## NaPS₃ (R3̄)
HSE06 hybrid DFT results
cell volume (hexagonal axes): 579.3 Å³
number of formula units Z: 6

## Ir₅RuLa₂ (P3̄m1)
r²SCAN+rVV10 results
unit cell volume (24 atoms): 437.8 Å³

## SnRhU (P6̄2m)
r2SCAN meta-GGA results
unit cell volume: 192.0 Å³
number of atoms in the cell: 9

## SnGeSb₄Te₈ (P1)
SevenNet-l3i5+D3(BJ) (machine-learned potential) results
volume of the conventional unit cell: 446.5 Å³
number of formula units Z: 1

## BaSrCuAg (F-43m)
HISS results
unit cell volume (Z = 4): 512.3 Å³

## Si₃Ge₂C₃ (Cmm2)
PET-MAD-S 1.6 (machine-learned potential) results
conventional cell volume: 213.2 Å³
number of atoms in the cell: 16
volume per atom: 13.33 Å³

## InGaAs2 (P3m1)
SevenNet-l3i5 (machine-learned potential) results
volume of the unit cell: 107.1 Å³
number of atoms in the cell: 4

## ThLaP₂ (P4/mmm)
DFT (PBEsol) results
unit-cell volume (Z = 1): 101.4 Å³

## SrMoO4 (Cmcm)
r2SCAN meta-GGA results
cell volume V: 397.6 Å³
number of formula units Z: 4
volume per atom: 16.57 Å³

## Mn₈Y₂HoGe₆ (Fmmm)
DFT (PBE) results
unit cell volume (Z = 4): 1125 Å³

## Ga₂Ag₃Ba (Cmcm)
r2SCAN meta-GGA results
cell volume V (24 atoms): 534.7 Å³

## HgCd₅Te₆ (P3m1)
Stillinger-Weber (force field) results
unit cell volume: 407.2 Å³
number of atoms in the cell: 12

## In₂S₅ (C2/m)
rev-vdW-DF2 results
conventional cell volume: 331.0 Å³
number of formula units Z: 2

## Ca5Ga2 (C2/c)
r2SCAN meta-GGA results
cell volume: 916.2 Å³
number of formula units Z: 4
volume per atom: 32.72 Å³

## Hg₂Pb₂S₃Se (R3m)
DFT (PBE) results
unit cell volume (hexagonal axes, 24 atoms): 773.7 Å³

## CdCaSb (P6̄2m)
DFT-LDA results
volume of the conventional unit cell (Z = 3): 231.2 Å³

## Cr2S3 (R-3)
PET-OMat-S (machine-learned potential) results
volume of the conventional unit cell (hexagonal axes): 511.5 Å³
number of formula units Z: 6
volume per atom: 17.05 Å³

## SnBaAu₂O₄ (P3̄m1)
MACE-MPA-0 (machine-learned potential) results
unit cell volume: 156.5 Å³
number of formula units Z: 1
volume per atom: 19.57 Å³

## TiCu₂Au (F4̄3m)
DFT (PBE) results
unit cell volume (Z = 4): 234.5 Å³

## rock-salt ScAs (Fm-3m)
PET-OMat-S (machine-learned potential) results
unit cell volume (8 atoms): 165.6 Å³
volume per atom: 20.70 Å³

## V₂LiF₆ (P312)
r²SCAN+U results
cell volume (9 atoms): 97.65 Å³

## KF (Fm-3m)
PBE+SOC results
cell volume V: 158.4 Å³
number of atoms in the cell: 8

## Cu₂Au₂Pt₃ (P1̄)
EAM (force field) results
conventional cell volume: 100.4 Å³
number of atoms in the cell: 7

## TlCs₂Sb (Imm2)
r2SCAN meta-GGA results
conventional cell volume: 367.0 Å³
number of formula units Z: 2